First-principles data

DFT-r2SCAN gives the (010) face of GaLa3O6 (space group Cmc2_1) (top layer 2 O, then O) a filled surface states above valence top of 0.48 eV, an empty surface states below conduction bottom of 0.35 eV and a tensile surface stress averaged over directions of 1.8 N/m. DFT-r2SCAN gives GeMg2Rh5 (space group Pbam) a states at the Fermi level of 0.72 per eV per atom.